Simulation summary

Compound  Space group  Method  Net magnetic moment [μB per atom]
SrYCuSe3  Cmcm  r2SCAN  0.00
B2 Fe1 Mo5  I4/mcm  r2SCAN  0.00
Br2 F1 Nb1 O1  Imm2  r²SCAN+D4  0.00
Lu4 N2 Se3  C2/m  r²SCAN+rVV10  0.00